compound & symmetry & theory & result \\
\hline
BaH(BH4) & P6_3mc, No. 186 & r2SCAN meta-GGA & cell volume V (14 atoms) 151.9 Å³ \\
Sn2HfS5Se & P3m1, No. 156 & rev-vdW-DF2 & cell volume V (Z = 1) 209.3 Å³ \\
Al2SeS & P-6m2, No. 187 & PBE+D3(BJ) & cell volume V 183.5 Å³; number of formula units Z 2 \\
gallium niobate (GaNbO4) & I-4m2, No. 119 & r2SCAN meta-GGA & cell volume V 146.0 Å³; number of formula units Z 2 \\
BaAu2Se2 & I4/mmm, No. 139 & WC & cell volume V (Z = 2) 240.5 Å³ \\
Ca3SnTe4 & I-42m, No. 121 & HSE06 hybrid DFT & cell volume V (16 atoms) 719.0 Å³; volume per atom 44.94 Å³ \\
PbBF4I & F-43m, No. 216 & LAK & cell volume V (28 atoms) 487.4 Å³; volume per atom 17.41 Å³ \\
Ag4Sn2S2Te3Se & P1 & HSE06 hybrid DFT & cell volume V (12 atoms) 354.4 Å³ \\
HfGeO4 & P-421m & r2SCAN meta-GGA & cell volume V 130.9 Å³; number of atoms in the cell 12 \\
Y2GaAlO6 & Cm & DFT (PBEsol) & cell volume V 240.5 Å³; number of atoms in the cell 20 \\
Mn3Fe3Pt2Ni2 & P4mm, No. 99 & DFT (PBEsol) & cell volume V (10 atoms) 122.3 Å³ \\
Sr2NbZrO6 & P4/mmm & MACE-MPA-0 (machine-learned potential) & cell volume V (10 atoms) 141.9 Å³; volume per atom 14.19 Å³ \\